CaGe₄O₉ in C2, no. 5, self-localized electron | r2SCAN | polaron stabilization energy 0.19 eV | level depth from the CBM (E_CBM − E) 2.47 eV | lattice distortion energy 2.28 eV
AlSbO₄ (aluminum antimonate) in I4₁md, no. 109, 300 K | r2SCAN | median mean free path of heat carriers 84 nm | v_median of heat-carrying phonons 4.2 km s⁻¹ | median lifetime of the phonons responsible for heat conduction 17 ps
Ti₄Co₇Ge₆ in Im3̄m, no. 229 | r2SCAN | magnetization M 0.1 Bohr magnetons per atom
Hg₀.₈₆₇Ti₀.₁₃₃Se in F4̄3m, no. 216, randomly substituted solid solution | r²SCAN+rVV10 | average volume per atom 29 Å3/atom
permingeatite (Cu₃SbSe₄), Pt substituting for Sb (PtSb), 1/4 substitution | OFR2 | electronic density of states near the Fermi level (within about 0.4 eV) 0.430 states/eV per atom
Sc₆As₃P₂S in C2/m, no. 12 | r2SCAN | 44 component of the elastic stiffness tensor in Voigt notation 88.4 GPa | 55 component of the elastic stiffness tensor in Voigt notation 61.4 GPa | 66 component of the elastic stiffness tensor in Voigt notation 58.7 GPa | 15 component of the elastic stiffness tensor in Voigt notation 13.8 GPa | 25 component of the elastic stiffness tensor in Voigt notation -7.7 GPa | 35 component of the elastic stiffness tensor in Voigt notation -6.1 GPa
NdPdSn in Pnma, no. 62 | r2SCAN | lightness in the CIE L*a*b* color space 71 | a* 1 | colour coordinate b* 3 | C* 4
Hf₃Ti₂Al₄ in C2/m, no. 12 | r2SCAN | computed bandgap energy 0.0 eV